When Hf4AgAu in P4/mmm is calculated with DFT-r2SCAN, the cell volume per atom is 20.4 Å3/atom.
When AgSO4·H2O in P-1 is calculated with r2SCAN+rVV10, the E_f is -1.07 eV atom⁻¹.
We ran DFT-r2SCAN on Ag3Bi4S8 in C2/m and found that its ⟨ε2^inter⟩ (800–2500 nm) is 9.3.
We ran MACE-MPA-0 (machine-learned potential) on Rb4Cd2PbSn in Amm2 and found that its Debye temperature derived from elastic moduli is 105.3 K.
We ran DFT-r2SCAN on Zn3ScGaO6 in R3m and found that its density ρ is 5.35 g/cc, its ΔE vs. competing phases is 24 meV/atom and its atomization energy per atom is 4.81 eV atom⁻¹.
We ran r2SCAN+U on V2SbO6 in P42nm and found that its magnetic moment per atom is 0.00 μB per atom.
When MgGaAlSe4 in I-4 (temp. 300 K) is calculated with r2SCAN+rVV10, the cutoff frequency for 50% of the phonon heat transport is 41 cm^-1 and the cutoff frequency for 90% of the phonon heat transport is 94 cm^-1.
We ran r2SCAN with HSE06 band edges on a N atom occupying an O lattice site (NO) in CdPtGeO5 in C2/c (8f (0.11, 0.21, 0.62), at equilibrium with the competing phases the host would decompose into) (remark: further charges may be stable) and found that its formation energy (EF = Eg/2) is 3.85 eV.
We ran HSE06 + SOC on hole carriers in Zr3Al4C6 in R-3m and found that its 300 K Seebeck coefficient when doped to 1e+20 carriers per cubic centimeter is -1 μV K⁻¹ and its 300 K Seebeck coefficient when doped to 1e+21 carriers per cubic centimeter is 2 μV K⁻¹.
We ran r2SCAN+rVV10 on Pm-3n W(100) on Fm-3m RbI(100) (remark: this method failed a lab check: work of separation) and found that its separation work is 0.88 J/m2.
We ran DD-RSH-CAM on an As atom occupying a Mg lattice site (AsMg) in MgSiO3 post-perovskite in Cmcm (site fraction 1/6) and found that its calculated HOMO-LUMO gap is 3.876 eV, its total spin magnetic moment of the cell is 1 Bohr magnetons and its maximum local spin moment is 0.269 Bohr magnetons.
We ran the study of doping limits (r2SCAN+rVV10, against HSE06's band edges) on AgMg2GaSe4 in I-42m and found that its n-type doping limit below the conduction band minimum is 0.61 eV and its p-type Fermi-level pinning energy above the valence-band maximum is 0.71 eV.